LaMgGa (P-62m), electrons
functional: r2SCAN + spin-orbit coupling
remark: The undoped crystal's own electrons and holes change the coefficient by 10 μV/K or more up to 10²¹ per cm³ at 300 K, up to 10²¹ at 600 K and up to 10²¹ at 900 K, and the second set's often at heavier doping and lower temperature too. Those values hang on the overlap, and on giving electrons and holes the same relaxation time. r2SCAN can close a real gap. HSE06 gives these bands no gap
Seebeck coefficient (1e+18 cm⁻³ doping, 600 K): -19 μV/K
Seebeck coefficient (1e+19 cm⁻³ doping, 600 K): -20 μV/K
Seebeck coefficient (1e+20 cm⁻³ doping, 600 K): -31 μV/K
Seebeck coefficient (1e+21 cm⁻³ doping, 600 K): -65 μV/K